First-principles data

Calculations on Au$_{12}$Pt$_5$Ba$_2$ (space group #166) with r2SCAN yield an imaginary dielectric function ε$_2$ (interband only) at 3 eV of 13 and an imaginary dielectric function ε$_2$ (interband only) at 5 eV of 5.0. Calculations on ZnRh$_2$Si (space group #225) with r2SCAN yield an imaginary dielectric function ε$_2$ (interband only) at 0.5 eV of 9.1, an imaginary dielectric function ε$_2$ (interband only) at 0.75 eV of 17, an imaginary dielectric function ε$_2$ (interband only) at 1 eV of 20, an imaginary dielectric function ε$_2$ (interband only) at 1.25 eV of 18, an imaginary dielectric function ε$_2$ (interband only) at 1.5 eV of 17 and an imaginary dielectric function ε$_2$ (interband only) at 2 eV of 14. With r2SCAN, we obtain for SrMg6Ag4 (space group P-6m2) an imaginary dielectric function ε$_2$ (interband only) at 3 eV of 4.9 and an imaginary dielectric function ε$_2$ (interband only) at 5 eV of 2.3. Calculations on Rh$_3$Zr$_3$Mg$_2$ (space group #193) with r2SCAN yield an imaginary dielectric function ε$_2$ (interband only) at 3 eV of 14 and an imaginary dielectric function ε$_2$ (interband only) at 5 eV of 8.9. With r2SCAN, we obtain for Zr2NbSi2 (space group P4/mbm) an imaginary dielectric function ε$_2$ (interband only) at 3 eV of 16 and an imaginary dielectric function ε$_2$ (interband only) at 5 eV of 10. Calculations on Ni$_2$TaTe$_2$ (space group #62) with r2SCAN+rVV10 yield an imaginary dielectric function ε$_2$ (interband only) at 0.5 eV of 8.1, an imaginary dielectric function ε$_2$ (interband only) at 0.75 eV of 8.0, an imaginary dielectric function ε$_2$ (interband only) at 1 eV of 13, an imaginary dielectric function ε$_2$ (interband only) at 1.25 eV of 20, an imaginary dielectric function ε$_2$ (interband only) at 1.5 eV of 20 and an imaginary dielectric function ε$_2$ (interband only) at 2 eV of 15. With r2SCAN, we obtain for MgSrBa$_2$ (space group #123) an imaginary dielectric function ε$_2$ (interband only) at 0.5 eV of 35, an imaginary dielectric function ε$_2$ (interband only) at 0.75 eV of 33, an imaginary dielectric function ε$_2$ (interband only) at 1 eV of 27, an imaginary dielectric function ε$_2$ (interband only) at 1.25 eV of 19, an imaginary dielectric function ε$_2$ (interband only) at 1.5 eV of 13 and an imaginary dielectric function ε$_2$ (interband only) at 2 eV of 6.0. With r2SCAN, we obtain for RuV$_3$Hf$_2$ (space group #194) an imaginary dielectric function ε$_2$ (interband only) at 0.5 eV of 68, an imaginary dielectric function ε$_2$ (interband only) at 0.75 eV of 56, an imaginary dielectric function ε$_2$ (interband only) at 1 eV of 62, an imaginary dielectric function ε$_2$ (interband only) at 1.25 eV of 52, an imaginary dielectric function ε$_2$ (interband only) at 1.5 eV of 47 and an imaginary dielectric function ε$_2$ (interband only) at 2 eV of 26.